formula	space group	system	method	(+/0) level relative to the valence band maximum [eV]	(+/0) level's depth below the conduction band minimum [eV]	(0/-) level relative to the valence band maximum [eV]	(0/-) level's depth below the conduction band minimum [eV]
Y2Mo3O12 (yttrium molybdate)	P-421m, #113	N_O center, site 4e at 0.37 0.87 0.69	r2SCAN with HSE06 band edges	0.93	4.09	2.40	2.62